Simulation summary

BiInTe3 [C2/m] was studied in r²SCAN+rVV10, where its volume equals 33.2 Å³ per atom.
NaCrF6 [#148] was studied in r²SCAN+U, where its density equals 2.88 g/cm³ and its energy above competing phases equals -34 meV/atom.
Li2BaCdAs2 [P3m1] was studied in DFT (r2SCAN), where its magnetic moment equals 0.00 μB per atom.
LiNbN2 [Cm] was studied in r²SCAN+rVV10, where its density equals 5.13 g/cm³ and its cohesive energy equals 5.64 eV/atom.
KNa3Cl4 [#221] was studied in DFT (r2SCAN), where its static dielectric constant equals 7.5.
Within hybrid DFT (HSE06), lithium gallate [#33] is found to have a computed least direct gap of 5.09 eV. Experimentally, it has a band gap of 5.2 eV.
Li2ZnS2 [#115] was studied in hybrid DFT (HSE06), where its computed least direct gap equals 3.86 eV.
Within GLLB-SC, α-LiAlO2 [R-3m] (+1% biaxial strain in the (0001) plane) is found to have a computed smallest direct gap of 9.958 eV.
HfAl4C4 [#164] was studied in DFT (r2SCAN), where its density equals 5.28 g/cm³, its energy above competing phases equals 15 meV/atom and its cohesive energy equals 6.09 eV/atom.
RuCu2Al [F-43m] was studied in MACE-MPA-0 (machine-learned potential), where its shear modulus (Hill average) equals 56.34 GPa, its Young's modulus (Hill average) equals 153.1 GPa, its elastic constant C11 equals 207.5 GPa, its elastic constant C12 equals 166.7 GPa, its elastic constant C44 equals 107.9 GPa and its Poisson's ratio (Hill average) equals 0.358.
Within DFT-PBEsol, rock-salt RbBr [Fm-3m] is found to have a shear modulus (Hill average) of 6.96 GPa, a Young's modulus (Hill average) of 17.90 GPa, an elastic constant C11 of 33.70 GPa, an elastic constant C12 of 4.16 GPa and an elastic constant C44 of 3.97 GPa. When it is measured, the shear modulus is 6.46 GPa (rock salt, single crystal, 295 K, Hill average of single-crystal constants, ultrasonic pulse), the Young's modulus is 17 GPa (polycrystal, 298 K), the C11 is 31.51 GPa (300 K), the C12 is 4.95 GPa (NaCl structure, single crystal, 298 K, adiabatic, ultrasonic) and the C44 is 3.8 GPa (NaCl type, single crystal, 298 K).
magnesium germanium phosphide [#156] was studied in DFT-PBEsol, where its mean Fermi velocity equals 2.685 10⁵ m/s.
Within DFT-PBE, the (110) facet of Cu2ZrGa [#225] is found to have a surface energy of 1.39 J/m².
Within DFT (r2SCAN), GdNi2B2 [#139] is found to have a density of 8.12 g/cm³, an energy above competing phases of 109 meV/atom, a cohesive energy of 5.58 eV/atom and a states at Fermi level of 0.46 per eV per atom.
Within DFT-PBEsol, shandite Rh3Sn2S2 [#166] is found to have a resistivity from phonons at 300 K (in the basal plane) of 180.3 μΩ cm and a resistivity from phonons at 300 K (along c) of 124.1 μΩ cm.
Within DFT-PBE, Ti6RhIr [#148] is found to have a density of 7.64 g/cm³, an energy above competing phases of 26 meV/atom, a cohesive energy of 6.09 eV/atom and a states at Fermi level of 1.48 per eV per atom.
Within DFT-PBEsol, antifluorite lithium selenide (uniaxial strain ε = -1.6% along [001]) is found to have a computed smallest direct gap of 3.351 eV.
TaNbAl2 [#225] was studied in DFT-PBEsol, where its volume equals 16.4 Å³ per atom.
CsTl7(TeO3)4 [P1] was studied in r²SCAN+rVV10, where its density equals 7.58 g/cm³, its energy above competing phases equals 6 meV/atom and its cohesive energy equals 3.65 eV/atom.
Within anisotropic Eliashberg theory in PBEsol, LaLuZn2 [#225] is found to have a superconducting temperature by anisotropic Eliashberg theory of 6.5 K.
Within DFT-PBEsol, antifluorite potassium telluride (+2% [001] uniaxial strain, lateral dimensions fixed) is found to have an electron effective mass of 0.29 electron masses.
Within anisotropic Eliashberg theory in PBEsol, anti-NiAs-type niobium nitride is found to have a superconducting temperature by anisotropic Eliashberg theory of 0.0 K. In experiments on NbN (phase not stated), the superconducting temperature is 15.6 K.
gallium phosphide was studied in LDA (VWN), where its electron effective mass equals 0.30 electron masses. Measurements on it find an electron mass of 0.25 m_e (n-type, cyclotron mass, B along [100], pulsed-field cyclotron resonance).
Within VASP (PBEsol with hybrid band edges), Ga-doped (10^19.15 cm⁻³) SiGe with x_Ge = 20% and a growth temperature of 900 °C (remark: in holes, at the solubility limit) is found to have a log10 of the doping limit per cm³ of 19.80.